Ti₂V₂Si₂C in Cm, No. 8 by DFT (r2SCAN) => conventional cell volume (Z = 2) 185.9 Å³
intermetallic HfAuAl in F4̄3m, No. 216 by DFT (r2SCAN) => unit-cell volume (12 atoms) 242.7 Å³
intermetallic YPd₄AgHg in I4̄m2, No. 119 by DFT (r2SCAN) => volume of the unit cell 252.6 Å³, number of formula units Z 2
SrCa₃Sb₄S₈F₄ in P1, No. 1 by r2SCAN+rVV10 => unit cell volume (20 atoms) 424.6 Å³, volume per atom 21.23 Å³
HfTi₃N₄Cl₄ in Cmm2, No. 35 by PET-OMat-S+D3(BJ) (machine-learned potential) => volume of the conventional unit cell (24 atoms) 409.8 Å³
Zr₃Rh₂PdZn₂Al in Amm2, No. 38 by DFT (r2SCAN) => conventional cell volume 306.4 Å³, number of atoms in the cell 18
rubidium lithium indium fluoride (Rb₂LiInF₆) in Fm3̄m, No. 225 by hybrid DFT (HSE06) => conventional cell volume 606.0 Å³, number of atoms in the cell 40
Cs₃FeO(PO₄) in Cc, No. 9 by r2SCAN+U => conventional cell volume 884.8 Å³, number of formula units Z 4